Simulation summary

At the GFN1-xTB (tight binding) level, Ge shows a cell volume V (8 atoms) of 195.1 Å³ and a volume per atom of 24.38 Å³.
At the PET-OMat-S (machine-learned potential) level, Zr2NiSi2 (P4/mbm, tetragonal) shows a cell volume V (Z = 2) of 162.2 Å³.
At the r²SCAN+U level, Ba4CuRe2O12 (C2/m) shows a cell volume V (38 atoms) of 525.9 Å³.
According to r²SCAN+rVV10, PbS2 (C2/c, monoclinic) has a cell volume V of 301.9 Å³, a number of formula units Z of 4 and a volume per atom of 25.16 Å³.